Simulation summary

At the v2-sregTM level, Ni₆ZnSn (No. 187) shows a density of electronic states g(E) within roughly 0.2 eV on either side of the Fermi level of 0.924 states/eV per atom, an electron spin polarization in an energy window around EF of -59.51 % and a maximum local spin moment of 0.265 Bohr magnetons.
According to r2SCAN, Hf₂Ni₃Si₄ (No. 164) has a density of electronic states g(E) within roughly 0.2 eV on either side of the Fermi level of 0.319 states/eV per atom.
At the r2SCAN level, MnFe3Pd3Ni (Pmm2) shows a density of electronic states g(E) within roughly 0.2 eV on either side of the Fermi level of 0.606 states/eV per atom, an electron spin polarization in an energy window around EF of -56.43 % and a maximum local spin moment of 3.892 Bohr magnetons.
At the MS-PBEl level, Nb₃VC₃ (No. 160) shows a density of electronic states g(E) within roughly 0.2 eV on either side of the Fermi level of 0.462 states/eV per atom.